orthorhombic PrScO3 (101)/orthorhombic AgCuS (110), fit 2 was studied in r2SCAN+rVV10, where its interfacial work of separation equals 1.15 J m-2, its shortest distance across the interface equals 2.03 angstrom and its interface dipole Δ equals -1.50 eV.

Within r2SCAN+rVV10, monoclinic Bi2In5Te (Cm, No. 8) is found to have a PDOS(EF) of indium 5s orbitals per eV per atom of In of 0.14, a PDOS(EF) of indium 5p orbitals per eV per atom of In of 0.28, a PDOS(EF) of bismuth 6s orbitals per eV per atom of Bi of 0.044, a PDOS(EF) of bismuth 6p orbitals per eV per atom of Bi of 0.47, a PDOS(EF) of tellurium 5s orbitals per eV per atom of Te of 0.031 and a PDOS(EF) of tellurium 5p orbitals per eV per atom of Te of 0.21.

tetragonal AgMoZr6 (I4/mmm, No. 139) was studied in r2SCAN meta-GGA, where its electric field gradient Vzz at Mo equals -6.49 ×10²¹ V/m², its EFG asymmetry parameter η at the Mo site equals 0.00, its Mo quadrupolar coupling constant CQ (absolute value) equals 3.45 MHz, its max. NQR freq. (Mo) equals 1.04 MHz, its electric field gradient Vzz at Ag equals 1.19 ×10²¹ V/m² and its EFG asymmetry parameter η at the Ag site equals 0.00.

A neutral Hf vacancy (site 2 of 3) in Hf10Ge7 (P-31m) (34-atom cell) was studied in DFT (PBEsol), where its D(E) averaged from about 0.4 eV below to about 0.4 eV above EF equals 0.576 states/eV per atom.

Within r2SCAN+rVV10, Ca3MgSe4 (P4/mmm) is found to have an electric field gradient Vzz at Mg of -0.66 ×10²¹ V/m², an EFG asymmetry parameter η at the Mg site of 0.00, a Mg quadrupolar coupling constant CQ (absolute value) of 3.16 MHz and a max. NQR freq. (Mg) of 0.947 MHz.

rhombohedral AgAlAu2 (R-3m, No. 166) was studied in MACE-MPA-0 (machine-learned potential), where its lowest zone-centre optic mode frequency (negative when imaginary) equals 51.65 1/cm.

tetragonal As3Pt4Sr2 (I-4m2, No. 119) was studied in r2SCAN meta-GGA, where its CIE 1976 lightness equals 71, its colour parameter a* equals 6, its CIELAB b* (+ yellow, − blue) equals 4 and its chroma C* equals 7.

Within r2SCAN+rVV10, amorphous Hf39Zr27La26Al8 oxynitride with 42% N (remark: a learned potential made the glass; this method failed its lab check; its conductivities tend to be low) is found to have an Allen–Feldman thermal conductivity κAF at T = 100 K of 0.379 W/(m·K), an Allen–Feldman thermal conductivity κAF at T = 150 K of 0.515 W/(m·K), an Allen–Feldman thermal conductivity κAF at T = 200 K of 0.616 W/(m·K), an Allen–Feldman thermal conductivity κAF at T = 250 K of 0.689 W/(m·K), an Allen–Feldman thermal conductivity κAF at T = 400 K of 0.805 W/(m·K) and an Allen–Feldman thermal conductivity κAF at T = 500 K of 0.841 W/(m·K).

Within r2SCAN meta-GGA, NiRhIn2 (P4/mmm) is found to have a dNN(Ni–In) of 2.75 angstrom and a dNN(Rh–In) of 2.75 angstrom.

Within r2SCAN meta-GGA, Hf2Mn7 (C2/m) is found to have an average partial charge on hafnium by Bader partitioning of 1.29 e and an average partial charge on manganese by Bader partitioning of -0.37 e.

orthorhombic PdSi (101)/monoclinic Lu2SiO5 (20-1) was studied in r2SCAN+rVV10, where its shortest distance across the interface equals 1.69 angstrom and its interface dipole Δ equals 1.20 eV.

Within r2SCAN meta-GGA, cubic HfMoPtZr (F-43m, No. 216) is found to have an imaginary part of the dielectric constant due to interband transitions at 3 eV of 24 and an imaginary part of the dielectric constant due to interband transitions at 5 eV of 10.

orthorhombic ScSn (Cmcm, No. 63) was studied in r2SCAN meta-GGA, where its C11 equals 117 GPa, its C12 equals 35.9 GPa, its C13 equals 75.3 GPa, its C22 equals 164 GPa, its C23 equals 24.1 GPa and its C33 equals 129 GPa.

Within DFT (PBEsol), hexagonal Ge2Ir3Pd (P-6m2, No. 187) is found to have a D(E) averaged from about 0.2 eV below to about 0.2 eV above EF of 0.428 states/eV per atom.

monoclinic AsSbTe3 (C2/m, No. 12) was studied in rVV10, where its formation energy per atom equals -0.04 eV per atom.

orthorhombic Na3O2S2V (Pbca, No. 61) was studied in r2SCAN meta-GGA, where its splitting of the top two valence bands equals 0.00 eV.